DFT results

Ti$_2$Pd$_9$Al (space group #123) by r2SCAN -> states at the Fermi level per eV per atom of its element (Ti 3d) 0.41, states at the Fermi level per eV per atom of its element (Pd 4d) 0.27, states at the Fermi level per eV per atom of its element (Al 3p) 0.10